First-principles data

## Au in Fm-3m
PET-MAD-S 1.6 (machine-learned potential) results
unit-cell volume: 71.27 Å³
number of atoms in the cell: 4

## Ga$_2$InN$_3$ in Imm2, orthorhombic
PBEsol results
unit-cell volume: 151.2 Å³
number of atoms in the cell: 12
volume per atom: 12.60 Å³

## Al$_4$AsIn$_3$P$_6$ in R3m, rhombohedral
r2SCAN results
unit-cell volume (hexagonal axes, Z = 3): 967.1 Å³

## Ga$_2$Ge$_3$La$_4$Sn$_3$ in C2, monoclinic
r2SCAN results
unit-cell volume (24 atoms): 632.3 Å³
volume per atom: 26.35 Å³